First-principles data

Ca₂GaNbO₆ in C2/m, electrons as charge carriers by HSE06 + spin-orbit coupling -> 600 K Seebeck coefficient when doped to 1e+18 carriers per cubic centimeter -702 uV/K, 600 K Seebeck coefficient when doped to 1e+19 carriers per cubic centimeter -505 uV/K, 600 K Seebeck coefficient when doped to 1e+20 carriers per cubic centimeter -314 uV/K, 600 K Seebeck coefficient when doped to 1e+21 carriers per cubic centimeter -156 uV/K
B1 rubidium hydride, electrons as charge carriers by r²SCAN + spin-orbit coupling -> 600 K Seebeck coefficient when doped to 1e+18 carriers per cubic centimeter -614 uV/K, 600 K Seebeck coefficient when doped to 1e+19 carriers per cubic centimeter -416 uV/K, 600 K Seebeck coefficient when doped to 1e+20 carriers per cubic centimeter -225 uV/K, 600 K Seebeck coefficient when doped to 1e+21 carriers per cubic centimeter -76 uV/K
BaTa₂O₆ (barium metatantalate) in Pmma, holes by HSE06 + spin-orbit coupling -> 600 K Seebeck coefficient when doped to 1e+18 carriers per cubic centimeter 798 uV/K, 600 K Seebeck coefficient when doped to 1e+19 carriers per cubic centimeter 600 uV/K, 600 K Seebeck coefficient when doped to 1e+20 carriers per cubic centimeter 401 uV/K, 600 K Seebeck coefficient when doped to 1e+21 carriers per cubic centimeter 201 uV/K
CaAg₆F₈ in R3̄, holes by r²SCAN + spin-orbit coupling (remark: The undoped crystal's own electrons and holes change the coefficient by 10 μV/K or more up to 10¹⁸ per cm³ at 600 K and up to 10¹⁹ at 900 K, and the second set's often at heavier doping and lower temperature too. Those values, of which some even have their sign reversed, hang on the gap, and on giving electrons and holes the same relaxation time. r2SCAN usually makes a gap too narrow. HSE06 gives these bands a gap of 2.36 eV; The holes are so heavy that they may hop rather than move in bands, which the calculation assumes) -> 600 K Seebeck coefficient when doped to 1e+18 carriers per cubic centimeter 809 uV/K, 600 K Seebeck coefficient when doped to 1e+19 carriers per cubic centimeter 641 uV/K, 600 K Seebeck coefficient when doped to 1e+20 carriers per cubic centimeter 443 uV/K, 600 K Seebeck coefficient when doped to 1e+21 carriers per cubic centimeter 244 uV/K
LiGaO₂ (lithium gallium oxide) in Pna2₁, electrons as charge carriers by r²SCAN + spin-orbit coupling -> 600 K Seebeck coefficient when doped to 1e+18 carriers per cubic centimeter -471 uV/K, 600 K Seebeck coefficient when doped to 1e+19 carriers per cubic centimeter -276 uV/K, 600 K Seebeck coefficient when doped to 1e+20 carriers per cubic centimeter -109 uV/K
RhSbS₄ in C2/m, electrons as charge carriers by HSE06 + spin-orbit coupling -> 600 K Seebeck coefficient when doped to 1e+18 carriers per cubic centimeter -708 uV/K, 600 K Seebeck coefficient when doped to 1e+19 carriers per cubic centimeter -509 uV/K, 600 K Seebeck coefficient when doped to 1e+20 carriers per cubic centimeter -312 uV/K, 600 K Seebeck coefficient when doped to 1e+21 carriers per cubic centimeter -120 uV/K
AgCuS (silver copper sulfide) in Pnma, holes by r²SCAN + spin-orbit coupling (remark: The undoped crystal's own electrons and holes change the coefficient by 10 μV/K or more up to 10¹⁸ per cm³ at 600 K and up to 10¹⁹ at 900 K, and the second set's often at heavier doping and lower temperature too. Those values, of which some even have their sign reversed, hang on the gap, and on giving electrons and holes the same relaxation time. r2SCAN usually makes a gap too narrow) -> 600 K Seebeck coefficient when doped to 1e+18 carriers per cubic centimeter 560 uV/K, 600 K Seebeck coefficient when doped to 1e+19 carriers per cubic centimeter 441 uV/K, 600 K Seebeck coefficient when doped to 1e+20 carriers per cubic centimeter 256 uV/K, 600 K Seebeck coefficient when doped to 1e+21 carriers per cubic centimeter 116 uV/K
Ba₂InO₃Cl in P4/nmm, electrons as charge carriers by HSE06 + spin-orbit coupling -> 600 K Seebeck coefficient when doped to 1e+18 carriers per cubic centimeter -466 uV/K, 600 K Seebeck coefficient when doped to 1e+19 carriers per cubic centimeter -272 uV/K, 600 K Seebeck coefficient when doped to 1e+20 carriers per cubic centimeter -113 uV/K